| Compound | Space group | System | Theory | Remark | Result |
|---|---|---|---|---|---|
| Sr3Ni on amorphous ZrO2 | - | - | r²SCAN with HSE06 band edges | a learned potential made the glass; doubtful | Schottky barrier Φp 4.373 eV |
| ZnHfGe2 | No. 129 | - | DFT (r2SCAN) | - | Ge 4p electron count per atom (filled states) 3.0; mean energy of the filled germanium 4p states measured from the Fermi level -3.90 eV |
| Zn2MgSe3 | No. 9 | aluminum substituting for zinc, site 4a at 0.0 0.42 0.0, in the growth that favours it most | r²SCAN with HSE06 band edges | - | E_f(q = +1, EF = E_VBM) -1.77 eV; E_f(q = 0, EF = E_VBM) 0.98 eV; E_f(q = -1, EF = E_VBM) 4.44 eV |
| Al2ZnAu2Y | No. 164 | - | DFT (r2SCAN) | - | electric field gradient (EFG) Vzz at yttrium nuclei -1.81 ×10²¹ V/m²; asymmetry parameter η of the Y EFG tensor 0.00; electric field gradient (EFG) Vzz at zinc nuclei -0.73 ×10²¹ V/m²; asymmetry parameter η of the Zn EFG tensor 0.00; magnitude of the Zn quadrupole coupling constant 2.15 MHz; frequency of the uppermost Zn NQR line 0.645 MHz |
| CrZnCa2N4 | No. 31 | - | hybrid DFT (HSE06) | - | calculated Eg (direct) 2.14 eV; calculated Eg (with SOC) 1.97 eV |
| C8H6O2N2S4 | No. 2 | - | r²SCAN+rVV10 shifted to the HSE06 gap | - | long-wavelength refractive index 2.27; ε_inf 5.15; refractive index at 589 nm 2.69; birefringence in the long-wavelength limit 1.317; Δn at 589 nm 2.260; energy at which direct absorption first reaches 1 per micrometre 1.86 eV |
| Na2Co3Cl8 | R-3m | - | r²SCAN+U | - | E_hull 12 meV atom⁻¹; volumetric mass density 2.87 g/cm^3 |
| PbHfSi2O8 | No. 119 | - | SG4 | - | harmonic mean of the directional hole effective masses 2.386 m_e |